grossite (monocalcium dialuminate), Alᵢ center
functional: DD-RSH-CAM
transition level (3+/1+) above E_v: 5.88 eV
transition level (3+/1+) below E_c: 2.40 eV

ordered In₀.₇₅Al₀.₂₅Sb in I4̄2m, #121, Mg_In center, site 2a at 0 0 0
functional: HSE06
acceptor level (0/1−) above E_v: 0.02 eV
acceptor level (0/1−) below E_c: 0.81 eV

CdGaPS in R3m, #160, Vac_P center
functional: DD-RSH-CAM
remark: further charges may be stable
transition level (3+/1+) above E_v: 0.78 eV
transition level (3+/1+) below E_c: 1.60 eV
donor level (1+/0) above E_v: 1.51 eV
donor level (1+/0) below E_c: 0.86 eV
acceptor level (0/1−) above E_v: 1.70 eV
acceptor level (0/1−) below E_c: 0.67 eV

K2AgAs3Se6 in P21/c, Ag vacancy
functional: r2SCAN+rVV10 with HSE06 band edges
remark: further charges may be stable
acceptor level (0/1−) above E_v: 0.52 eV
acceptor level (0/1−) below E_c: 1.62 eV

WSeS (tungsten sulfide selenide) in P6̄m2, #187, F_S center
functional: HSE06
donor level (1+/0) above E_v: 0.29 eV
donor level (1+/0) below E_c: 0.88 eV

RbNa₂TmF₆ in R3, #146, Vac_F center, site 9b at 0.01 0.34 0.13
functional: DD-RSH-CAM
remark: 4f levels left out
donor level (1+/0) above E_v: 10.53 eV
donor level (1+/0) below E_c: 2.62 eV
acceptor level (0/1−) above E_v: 11.40 eV
acceptor level (0/1−) below E_c: 1.75 eV

M'-YTaO4 in P2/c, Mg on Y's site
functional: r2SCAN with HSE06 band edges
triple donor level (3+/2+) above E_v: 0.46 eV
triple donor level (3+/2+) below E_c: 5.22 eV
acceptor level (0/1−) above E_v: 0.94 eV
acceptor level (0/1−) below E_c: 4.73 eV

β-trisilicon tetranitride, Au_Si center
functional: r2SCAN with HSE06 band edges
donor level (1+/0) above E_v: 0.68 eV
donor level (1+/0) below E_c: 5.09 eV
acceptor level (0/1−) above E_v: 1.57 eV
acceptor level (0/1−) below E_c: 4.20 eV
double acceptor level (1−/2−) above E_v: 2.61 eV
double acceptor level (1−/2−) below E_c: 3.16 eV

CdSiSb2 in I-42d, Sb vacancy
functional: HSE06
remark: further charges may be stable
acceptor level (0/1−) above E_v: 0.01 eV
acceptor level (0/1−) below E_c: 0.93 eV

Cu₂Al₂Te₃Se in C2, #5, Vac_Se center
functional: HSE06
remark: further charges may be stable
transition level (2+/0) above E_v: 0.12 eV
transition level (2+/0) below E_c: 1.92 eV
acceptor level (0/1−) above E_v: 1.17 eV
acceptor level (0/1−) below E_c: 0.88 eV
double acceptor level (1−/2−) above E_v: 1.53 eV
double acceptor level (1−/2−) below E_c: 0.52 eV

BaYCuTe₃ in Cmcm, #63, Mg_Cu center
functional: HSE06
donor level (1+/0) above E_v: 1.13 eV
donor level (1+/0) below E_c: 0.03 eV

ordered In₀.₇₅Al₀.₂₅N in Cm, #8, N_Al center
functional: r2SCAN with HSE06 band edges
double donor level (2+/1+) above E_v: 1.10 eV
double donor level (2+/1+) below E_c: 0.31 eV

scheelite-type zirconium orthogermanate, Oᵢ center
functional: r2SCAN with HSE06 band edges
double donor level (2+/1+) above E_v: 0.78 eV
double donor level (2+/1+) below E_c: 5.00 eV
donor level (1+/0) above E_v: 1.11 eV
donor level (1+/0) below E_c: 4.67 eV
transition level (0/2−) above E_v: 2.82 eV
transition level (0/2−) below E_c: 2.96 eV

C (carbon) in Fd3̄m, #227, Cᵢ-S_C
functional: HSE06
double donor level (2+/1+) above E_v: 0.51 eV
double donor level (2+/1+) below E_c: 4.79 eV

KLi4NbO5 in P-1, Nb on Li's site, site 2i at 0.39 0.66 0.11
functional: HSE06
donor level (1+/0) above E_v: 4.01 eV
donor level (1+/0) below E_c: 1.59 eV
acceptor level (0/1−) above E_v: 4.67 eV
acceptor level (0/1−) below E_c: 0.93 eV
double acceptor level (1−/2−) above E_v: 5.19 eV
double acceptor level (1−/2−) below E_c: 0.41 eV

BaSiO₃ (barium metasilicate) in P2₁2₁2₁, #19, P_Si center
functional: r2SCAN with HSE06 band edges
transition level (1+/1−) above E_v: 4.94 eV
transition level (1+/1−) below E_c: 1.43 eV